DFT results

With r2SCAN+rVV10, we obtain for Be3Sb2P4 (C2/m) a volume of the unit cell of 1398 Å³, a number of formula units Z of 8 and a volume per atom of 19.41 Å³.

With PBEsol+D3(BJ), we obtain for kesterite-type Cu2ZnSnSe4 a volume of the unit cell of 362.4 Å³ and a number of formula units Z of 2.

Calculations on cubic Ni (Im-3m) with EAM (force field) yield a volume of the unit cell of 21.63 Å³, a number of atoms in the cell of 2 and a volume per atom of 10.82 Å³.

With DFT (r2SCAN), we obtain for trigonal intermetallic NiCuAl3 (P-3m1) a volume of the unit cell of 139.9 Å³ and a number of atoms in the cell of 10.